Compound & Space group & System & Method & Remark & Result & measured \\
\hline
rock salt lead polonide & - & hole transport & r2SCAN+SOC & The undoped crystal's own electrons and holes change the coefficient by 10 μV/K or more up to 10¹⁹ per cm³ at 300 K, up to 10²⁰ at 600 K and up to 10²⁰ at 900 K, and the second set's often at heavier doping and lower temperature too. Those values hang on the overlap, and on giving electrons and holes the same relaxation time. r2SCAN can close a real gap. HSE06 gives these bands no gap & thermoelectric power at 300 K and a carrier density of 1e+18 cm⁻³ 66 uV/K; thermoelectric power at 300 K and a carrier density of 1e+19 cm⁻³ 89 uV/K; thermoelectric power at 300 K and a carrier density of 1e+20 cm⁻³ 110 uV/K; thermoelectric power at 300 K and a carrier density of 1e+21 cm⁻³ 32 uV/K & - \\
monoclinic Cu$_2$Al$_2$SeS$_3$ & C2, No. 5 & - & DFT-r2SCAN & - & refractive index for light polarized along the b axis 2.501 & - \\
Na$_2$O (111) [Fm$\bar{3}$m]/Pr$_2$O$_3$ (0001) [P$\bar{3}$m1] stack & - & - & r2SCAN+rVV10 & - & work of separation 0.924 J m⁻²; shortest distance across the interface 2.69 Å; potential step due to the interface dipole -2.14 eV & - \\
tetragonal Ni$_3$Pd$_5$Cu$_4$ & P4/mmm, No. 123 & double counting: fixed, bands: pbesol, kelvin: 600 & PBEsol+DMFT at 600 K with a fixed double counting & - & magnetic-ion PDOS normalized to the total DOS at the poorer DMFT gap edge (0 when the gap is absent or determined by a wide band) 0.00 % & - \\
tetragonal CaLa$_2$Rh$_4$Sb$_3$ & P$\bar{4}$m2, No. 115 & - & DFT-r2SCAN & - & spontaneous magnetization 0.027 T; P(E$_F$) 24 % & - \\
tetragonal Ni$_9$SiTe$_2$ & I4/mmm, No. 139 & (102) surface plane, ISPIN = 1 & DFT-r2SCAN & - & surface energy σ 0.9 J m⁻² & - \\
Mo2WRu3Ni6 & C2/m & -3.6% biaxial strain in the (001) plane & DFT-HSE06 & - & density of states within about 0.4 eV of the Fermi energy 0.531 states/eV per atom; strain energy per atom 63.40 meV per atom; mean in-plane stress (negative in compression) -24.64 GPa & - \\
tetragonal Cs$_3$PaTe$_8$ & I$\bar{4}$2m, No. 121 & - & r2SCAN+rVV10 & - & n(Cs 5p) per atom summed over filled states 6.0; cesium 5p band centre (filled states only, valence band top at zero) -8.70 eV; n(Pa 6d) per atom summed over filled states 3.0; n(Pa 5f) per atom summed over filled states 1.7; protactinium 5f band centre (filled states only, valence band top at zero) -1.24 eV; n(Te 5s) per atom summed over filled states 1.8 & - \\
cubic TaNiRuZn & F$\bar{4}$3m, No. 216 & - & DFT-r2SCAN & - & mean Bader charge on tantalum atoms 1.30 e; mean Bader charge on nickel atoms -0.46 e; mean Bader charge on ruthenium atoms -1.03 e; mean Bader charge on zinc atoms 0.19 e & - \\
TlSn2(PO4)3 & R-3c & 119Sn Mössbauer spectrum & DFT-r2SCAN & - & isomeric shift of Sn referred to CaSnO$_3$ or SnO$_2$ -0.37 mm/s; Mössbauer quadrupole splitting of tin 0.13 mm/s; EFG V$_{zz}$ (Sn) -1.51 ×10²¹ V/m²; Sn-site field-gradient asymmetry parameter 0.00 & - \\
tetragonal Li$_2$CuScO$_4$ & I$\bar{4}$m2, No. 119 & - & DFT-r2SCAN & - & formation energy -2.2 eV/atom & - \\
SrGeP & P4/nmm & - & r2SCAN+rVV10 & - & reflectance at 450 nm 33 %; reflectance at 550 nm 40 %; reflectance at 633 nm 35 %; reflectance at 650 nm 33 % & - \\
chalcopyrite zinc tin diphosphide & - & (001) plane strained biaxially by -2% & DFT-r2SCAN & - & theoretical minimum direct energy gap 1.277 eV & unstrained ZnSnP2 (I-42d): band gap = 1.66 eV (298 K, direct) \\
tetragonal NbVRh$_2$In & I4mm, No. 107 & - & DFT-HSE06 & doubtful: the average over energy may be far from the value at the Fermi level itself, and can even change the other way & density of states within about 0.4 eV of the Fermi energy 0.448 states/eV per atom & - \\
Ca2CoIr2 & Immm & - & DFT-r2SCAN & - & rigidity modulus 42.9 GPa; elastic modulus 113 GPa; Poisson's ratio ν 0.32; volumetric mass density 8.70 g/cc; incompressibility K 96.9 GPa; universal anisotropic index 0.91 & - \\
tetragonal La$_5$Zn$_2$Bi & I4/mcm, No. 140 & - & DFT-r2SCAN & - & Bi quadrupolar coupling magnitude 337 MHz; highest Bi NQR frequency 56.1 MHz & - \\
tetragonal Mn$_3$Au$_4$ & I4/mmm, No. 139 & - & r2SCAN+SOC & - & magnetic anisotropy constant K -4.64 MJ/m³; magnetocrystalline energy -1.1 meV per magnetic atom & - \\
monoclinic Rh$_4$Ir$_5$Pt & C2/m, No. 12 & - & DFT-r2SCAN & - & theoretical band gap with SOC 0.00 eV & - \\
tetragonal LaNd$_2$SnO & P4/mmm, No. 123 & (001) plane strained biaxially by -2% & HISS & - & theoretical energy gap 0.0 eV & - \\
triclinic Ca$_2$RuO$_5$ & P$\bar{1}$, No. 2 & - & DFT-r2SCAN & - & volumetric mass density 3.48 g/cc; energy relative to the most stable decomposition products 99 meV per atom; E$_{coh}$ 5.20 eV/atom & - \\
monoclinic SrBi$_2$O$_4$ & C2/m, No. 12 & interstitial O (O$_\text{i}$) & DFT-HSE06 & - & (0/2+) charge transition level above the VBM 0.72 eV; (0/2+) charge transition level below the CBM 3.06 eV; (1-/0) charge transition level above the VBM 2.04 eV; (1-/0) charge transition level below the CBM 1.74 eV; (2-/1-) charge transition level above the VBM 2.21 eV; (2-/1-) charge transition level below the CBM 1.58 eV & - \\
tetragonal In$_4$Ga$_2$N$_3$As$_3$ & P$\bar{4}$m2, No. 115 & - & DFT-PBEsol & without LO-TO splitting & highest phonon wavenumber at q = 0 (without LO–TO splitting) 462 cm^-1 & - \\
tetragonal V$_4$Fe$_3$Ru & P4/mmm, No. 123 & - & DFT-r2SCAN & - & wavelength of the dip in reflectivity 630 nm; dip reflectivity R$_{dip}$ 51 % & - \\
Ag3CuAl2 & P3m1 & - & PET-OMAD-S (machine-learned potential) & - & elastic constant C$_{44}$ 9.18 GPa; ν$_H$ 0.405; polycrystalline longitudinal sound velocity 4.188 km s⁻¹; shear sound speed (polycrystalline) 1.673 km s⁻¹; Debye temperature derived from elastic moduli 225.7 K & - \\
monoclinic PbCdOCl$_2$ & P2$_1$/c, No. 14 & - & DFT-r2SCAN & - & ν of the strongest IR band 355 cm^-1; intensity of the strongest infrared line 600 km/mol; summed IR intensity ΣI_IR 1795 km/mol; highest polar LO phonon frequency 505 cm^-1 & - \\
Cs2ZnF4 & I4/mmm & - & DFT-r2SCAN & - & formation energy relative to the convex hull 0.0 meV per atom; E$_{coh}$ 3.75 eV/atom; volumetric mass density 5.12 g/cc & - \\
orthorhombic GaAl$_2$As$_2$Sb & Imm2, No. 44 & - & PBEsol+D3(BJ) & - & m$_h$* (harmonic average over directions) 0.181 mₑ & - \\
orthorhombic MgHg$_2$Se$_3$ & Imm2, No. 44 & F-for-Se substitution (FSe), Wyckoff position 2b at (0, 0.5, 0.27), most favourable chemical potential limit for the defect & r2SCAN+rVV10 with HSE06 band edges & - & E$_{form}$ at the VBM (q = +1) 0.30 eV; E$_{form}$ at the VBM (q = 0) 1.26 eV; E$_{form}$ at the VBM (q = -1) 2.59 eV & - \\
monoclinic KLiRhF$_5$ & C2/c, No. 15 & - & DFT-r2SCAN & - & mean Bader charge on potassium atoms 0.91 e; mean Bader charge on lithium atoms 0.92 e; mean Bader charge on rhodium atoms 1.69 e; mean Bader charge on fluorine atoms -0.70 e & - \\
B2 PdAl & Pm-3m & - & EAM (force field) & - & volume 16 Å^3/atom & - \\
SmCoSe2O6Cl & P-1, No. 2 & - & r2SCAN+U & - & mean Sm Bader volume 15.2 Å³; mean Co Bader volume 10.0 Å³; mean Se Bader volume 16.5 Å³; mean Cl Bader volume 27.1 Å³; mean O Bader volume 14.1 Å³ & - \\
cubic MnAu$_2$Zn & Fm$\bar{3}$m, No. 225 & - & DFT-r2SCAN & - & bulk modulus 126 GPa & - \\